Calculated properties

formula & symmetry & theory & remark & result \\
\hline
BaSn$_{2}$ & Fd$\bar{3}$m, cubic & DFT-r2SCAN & - & conventional cell volume (Z = 8) 769.4 Å³; volume per atom 32.06 Å³ \\
InTiNbN4 & Ima2 & DFT-r2SCAN & - & conventional cell volume 345.2 Å³; number of formula units Z 4 \\
KBa$_{3}$Sr$_{4}$Ir$_{4}$Ta$_{4}$O$_{24}$ & P$\bar{4}$2m, tetragonal & DFT-r2SCAN & - & unit-cell volume (40 atoms) 515.2 Å³ \\
VSiO$_{3}$ & C2/c, monoclinic & r²SCAN+U & - & unit cell volume 421.2 Å³; number of atoms in the cell 40 \\
SrZnGe & P$\bar{6}$m2, hexagonal & DFT-r2SCAN & - & unit cell volume 73.98 Å³; number of atoms in the cell 3; volume per atom 24.66 Å³ \\
SnZnPF & P4/mmm, tetragonal & DFT-PBE & - & volume of the unit cell 78.32 Å³; number of formula units Z 1 \\
rock-salt LaN & Fm$\bar{3}$m, cubic & r²SCAN+D3(BJ) & - & conventional cell volume (8 atoms) 147.3 Å³ \\
Mg$_{2}$Ge$_{2}$SbAs$_{3}$ & C2, monoclinic & DFT-r2SCAN & - & unit-cell volume 419.2 Å³; number of atoms in the cell 16 \\
LiRhAl$_{2}$ & Fm$\bar{3}$m, cubic & DFT-PBE & - & cell volume V 219.6 Å³; number of atoms in the cell 16 \\
Lu$_{3}$In$_{2}$P$_{5}$ & C2/m, monoclinic & DFT (LDA) & - & cell volume V 403.9 Å³; number of atoms in the cell 20 \\
Ba$_{2}$CoPO$_{6}$ & Fm$\bar{3}$m, cubic & MACE-MPA-0 (machine-learned potential) & - & unit cell volume (Z = 4) 492.1 Å³; volume per atom 12.30 Å³ \\
C$_{22}$H$_{8}$NiO$_{6}$S$_{12}$ & P2$_{1}$/c, monoclinic & DFT (LDA) & - & cell volume (Z = 2) 1268 Å³; volume per atom 12.93 Å³ \\
POCl & P4/nmm, tetragonal & rev-vdW-DF2 & - & volume of the unit cell 86.99 Å³; number of atoms in the cell 6 \\
α-cristobalite GeO$_{2}$ & - & DFT-r2SCAN & - & unit cell volume (Z = 4) 176.4 Å³ \\
Ga$_{2}$Al$_{4}$P$_{5}$As & P3m1, trigonal & GFN1-xTB (tight binding) & - & cell volume V 261.8 Å³; number of formula units Z 1 \\
C$_{8}$H$_{8}$Br$_{2}$ & P2$_{1}$/c, monoclinic & r²SCAN+rVV10 & - & conventional cell volume 400.3 Å³; number of atoms in the cell 36 \\
NaLi$_{3}$Mn$_{2}$Br$_{4}$Cl$_{4}$ & Pm, monoclinic & DFT-PBEsol & - & volume of the unit cell 310.4 Å³; number of formula units Z 1 \\
Be$_{2}$Zn & Fd$\bar{3}$m, cubic & N12 & - & cell volume 236.5 Å³; number of atoms in the cell 24 \\
CoRhIr & Imm2, orthorhombic & DFT-r2SCAN & - & cell volume 78.30 Å³; number of atoms in the cell 6; volume per atom 13.05 Å³ \\
Li$_{9}$Zn$_{2}$P$_{2}$F$_{7}$ & Cmcm, orthorhombic & DFT-r2SCAN & - & unit cell volume 1706 Å³; number of formula units Z 8 \\
MnRuAs$_{4}$ & P2/m, monoclinic & DFT-r2SCAN & doubtful & cell volume (Z = 1) 102.3 Å³; volume per atom 17.05 Å³ \\
In$_{2}$AlP$_{2}$As & P$\bar{3}$m1, trigonal & PET-OMAD-S (machine-learned potential) & - & unit cell volume (6 atoms) 117.1 Å³ \\
TaTe$_{4}$ & P4/mcc, tetragonal & PET-OMAD-S (machine-learned potential) & - & cell volume V 288.5 Å³; number of atoms in the cell 10 \\
PbLuO2 & R-3m & DFT-r2SCAN & - & unit cell volume (hexagonal axes, 12 atoms) 208.7 Å³; volume per atom 17.39 Å³ \\
cubic GeTe & Fm-3m & DFT (LDA) & - & volume of the unit cell (8 atoms) 199.5 Å³ \\
rutile NbO2 & P42/mnm & DFT-PBEsol & - & cell volume 69.89 Å³; number of atoms in the cell 6; volume per atom 11.65 Å³ \\
La$_{3}$Ir$_{3}$Ga$_{2}$ & Cmcm, orthorhombic & r²SCAN+D3(BJ) & - & cell volume V (32 atoms) 699.0 Å³ \\
SnZn3Se2STe & Cm & DFT-HSE06 & - & volume of the conventional unit cell (Z = 2) 412.0 Å³ \\
YSc2RhIn3Ge2 & Amm2 & DFT-r2SCAN & - & volume of the unit cell (Z = 2) 369.4 Å³ \\
Pd$_{4}$Au$_{3}$In$_{4}$ & Immm, orthorhombic & DFT-r2SCAN & - & cell volume V (22 atoms) 403.0 Å³ \\
La$_{6}$As$_{2}$Se$_{3}$S & C2, monoclinic & DFT-r2SCAN & - & unit-cell volume 681.9 Å³; number of atoms in the cell 24; volume per atom 28.41 Å³ \\
Nb$_{3}$VSe$_{8}$ & P$\bar{6}$m2, hexagonal & rVV10 & - & unit cell volume (12 atoms) 266.3 Å³ \\